First-principles data

formula	symmetry	theory	bulk modulus [GPa]
VSiO(PO4)2	P4/ncc	r2SCAN+U	36
calcium palladium boride (CaPd3B)	R3m, no. 160	r²SCAN	133
calcium copper silicide (Ca3Cu4Si2)	C2/m, no. 12	r²SCAN	59
Mg-In-Bi compound Mg2In8Bi	P4/mmm, no. 123	r²SCAN	42
S2SiSr2Te2	P2_1/m, no. 11	r2SCAN+rVV10	37
erbium iridium germanide (ErIrGe)	Pnma, no. 62	r²SCAN	152
CsKLi12Na2O16Si4	I4/m, no. 87	r²SCAN	73
erbium hafnium nitride (ErHfN2)	I4_1/amd, no. 141	r²SCAN	233